Simulation summary

When tetragonal SbO5As in P41212 is calculated with r2SCAN, the magnetic moment is 0.00 μB/formula unit.

We ran r2SCAN on Sr4Mn2O7 in Cmce and found that its total magnetic moment is 0.00 μB per formula unit.

When hexagonal Ga3P4 in P63/mmc is calculated with r2SCAN+rVV10, the magnetic moment is 0.00 μB/formula unit.

We ran HSE06 on MnFe4PtNi2 in Cm (remark: another spin order may be lower) and found that its magnetic moment per formula unit is 17.97 μB.

When Fe3Al2Sn in P-3m1 is calculated with PBEsol+SOC (remark: another spin order may be lower), the magnetic moment is 1.06 μB per formula unit.

When orthorhombic Mn3BaO4 in Ama2 is calculated with r2SCAN+U, the magnetic moment per formula unit is 0.00 μB.

When Tl2VO2F3 in Cm is calculated with r2SCAN, the magnetic moment per formula unit is 0.00 μB.

We ran r2SCAN on cubic TbLiCs2Cl6 in Fm-3m (remark: 4f moments left out) and found that its magnetic moment per formula unit is 0.00 μB.